{"compound": "BaAlSbSe4", "space_group": "P21/m", "method": "r2SCAN+rVV10", "b-axis electron effective mass [m0]": 0.44, "conduction-band effective mass at 13° from [101] [m0]": 1.1, "conduction-band effective mass at 2° from [10−1] [m0]": 3.5}
{"compound": "Rb2CrO4", "space_group": "#62", "method": "r²SCAN", "electron effective mass m_e* along the a direction [m0]": 5.3, "effective electron mass in the c direction [m0]": 14, "b-axis electron effective mass [m0]": 21}
{"compound": "NaAgCu2Cl4", "space_group": "I-42m", "method": "r²SCAN", "in-plane (ab) electron effective mass [m0]": 0.37, "effective electron mass in the c direction [m0]": 0.35}
{"compound": "Mg5ZnO6", "space_group": "C2/m", "method": "r²SCAN", "effective mass of conduction electrons along a direction inclined 28° to the reciprocal lattice vector a* [m0]": 0.36, "b-axis electron effective mass [m0]": 0.36, "electron effective mass m_e* at 28° from c [m0]": 0.36}
{"compound": "KCaAsO4", "space_group": "#63", "method": "r²SCAN", "electron effective mass m_e* along the a direction [m0]": 0.45, "b-axis electron effective mass [m0]": 0.51, "effective electron mass in the c direction [m0]": 0.52}
{"compound": "AlTi2VO6", "space_group": "P1", "method": "r2SCAN+U", "conduction-band effective mass at 10° from [011] [m0]": 6.9, "conduction-band effective mass at 10° from [11−1] [m0]": 8.2, "conduction-band effective mass at 14° from [1−11] [m0]": 12}
{"compound": "Ra(AsF6)2", "space_group": "#1", "method": "r2SCAN+rVV10", "electron effective mass m* along a direction tilted 19° from the reciprocal axis b* [m0]": 0.87, "effective mass m_n* for electrons 20° away from the a axis [m0]": 0.88, "electron effective mass m_e* at 11° from c [m0]": 0.94}
{"compound": "C8H17NO2", "space_group": "#4", "method": "r2SCAN+rVV10", "effective electron mass m*_e (∥ [10−1]) [m0]": 2.3, "b-axis electron effective mass [m0]": 4.9, "conduction-band effective mass at 24° from [101] [m0]": 10}
{"compound": "KAs4O6(N3)", "space_group": "#191", "method": "r²SCAN", "in-plane (ab) electron effective mass [m0]": 0.35, "effective electron mass in the c direction [m0]": 0.94}
{"compound": "Ba3CaIrO6", "space_group": "#167", "method": "r²SCAN", "in-plane (ab) electron effective mass [m0]": 4.7, "effective electron mass in the c direction [m0]": 7.5}
{"compound": "SrTe2", "space_group": "#62", "method": "r2SCAN+rVV10", "b-axis electron effective mass [m0]": 0.25, "electron effective mass m_e* along the a direction [m0]": 0.48, "effective electron mass in the c direction [m0]": 2.2}
{"compound": "beta-Ca2SiO4", "space_group": "#14", "method": "r²SCAN", "effective electron mass at 15° to the ab-plane normal [m0]": 0.50, "effective mass m_n* for electrons 15° away from the a axis [m0]": 0.55, "b-axis electron effective mass [m0]": 0.56}
{"compound": "Cs2NbOCl5", "space_group": "#107", "method": "r2SCAN+rVV10", "in-plane (ab) electron effective mass [m0]": 1.4, "effective electron mass in the c direction [m0]": 19}
{"compound": "Cs2NbF7", "space_group": "#15", "method": "r²SCAN", "electron effective mass m_e* at 2° from c [m0]": 11, "b-axis electron effective mass [m0]": 48}
{"compound": "C28H34N4O2", "space_group": "#2", "method": "r2SCAN+rVV10", "electron effective mass m_e* along the a direction [m0]": 2.4}
{"compound": "PbNiCo3O8", "space_group": "#12", "method": "r2SCAN+U", "electron effective mass m_e* at 6° from c [m0]": 0.62, "effective mass of conduction electrons along a direction inclined 6° to the reciprocal lattice vector a* [m0]": 0.70, "b-axis electron effective mass [m0]": 0.78}
{"compound": "Ba4Ta2O9", "space_group": "P63/m", "method": "r²SCAN", "in-plane (ab) electron effective mass [m0]": 1.0, "effective electron mass in the c direction [m0]": 1.0}
{"compound": "Tl3U2NpTe6", "space_group": "#12", "method": "r2SCAN+rVV10", "b-axis electron effective mass [m0]": 0.23, "electron effective mass m_e* along the a direction [m0]": 0.24}
{"compound": "Li2USnCl8", "space_group": "P-1", "method": "r2SCAN+U", "electron effective mass m_e* at 4° from c [m0]": 14}
{"compound": "K3MoH8", "space_group": "I-42m", "method": "r²SCAN", "in-plane (ab) electron effective mass [m0]": 4.5, "effective electron mass in the c direction [m0]": 4.1}
{"compound": "BiMgCrO5", "space_group": "#14", "method": "r2SCAN+U", "b-axis electron effective mass [m0]": 3.7, "effective mass m_n* for electrons 4° away from the a axis [m0]": 9.8, "effective electron mass at 4° to the ab-plane normal [m0]": 25}
{"compound": "RbNaTe", "space_group": "#129", "method": "r2SCAN+rVV10", "in-plane (ab) electron effective mass [m0]": 0.26, "effective electron mass in the c direction [m0]": 0.24}
{"compound": "TiVO4", "space_group": "C2221", "method": "r2SCAN+U", "effective electron mass in the c direction [m0]": 0.41, "electron effective mass m_e* along the a direction [m0]": 0.46, "b-axis electron effective mass [m0]": 35}
{"compound": "Y2TeS2", "space_group": "#71", "method": "r2SCAN+rVV10", "electron effective mass m_e* along the a direction [m0]": 0.28, "effective electron mass in the c direction [m0]": 0.64, "b-axis electron effective mass [m0]": 1.2}
{"compound": "RbCuInCl6", "space_group": "#5", "method": "r2SCAN+rVV10", "conduction-band effective mass at 5° from [101] [m0]": 8.4, "b-axis electron effective mass [m0]": 8.5, "effective electron mass m*_e (∥ [10−1]) [m0]": 24}
{"compound": "KIn2Sn2Cl7", "space_group": "#44", "method": "r2SCAN+rVV10", "effective electron mass in the c direction [m0]": 0.91, "electron effective mass m_e* along the a direction [m0]": 2.2, "b-axis electron effective mass [m0]": 2.2}
{"compound": "C8H14ClN3O4S", "space_group": "#4", "method": "r2SCAN+rVV10", "electron effective mass m_e* along the a direction [m0]": 26}
{"compound": "FeHf(SO4)3", "space_group": "#9", "method": "r2SCAN+U", "effective mass m_n* for electrons 19° away from the a axis [m0]": 9.1, "b-axis electron effective mass [m0]": 10, "effective electron mass at 19° to the ab-plane normal [m0]": 13}
{"compound": "KAuPSe2S", "space_group": "#12", "method": "r2SCAN+rVV10", "b-axis electron effective mass [m0]": 0.18, "effective electron mass in the c direction [m0]": 0.43, "electron effective mass perpendicular to the bc plane [m0]": 1.1}
{"compound": "Co2V2O5(SeO3)2", "space_group": "#11", "method": "r2SCAN+U", "b-axis electron effective mass [m0]": 1.1, "electron effective mass m_e* along the a direction [m0]": 3.6}
{"compound": "C12H6F4", "space_group": "#2", "method": "r2SCAN+rVV10", "effective mass m_n* for electrons 14° away from the a axis [m0]": 0.87, "effective mass of electrons at an angle of 3° to the crystallographic b axis [m0]": 3.1}
{"compound": "Co3NbO8", "space_group": "#9", "method": "r2SCAN+U", "b-axis electron effective mass [m0]": 4.5, "effective mass m_n* for electrons 2° away from the a axis [m0]": 5.2}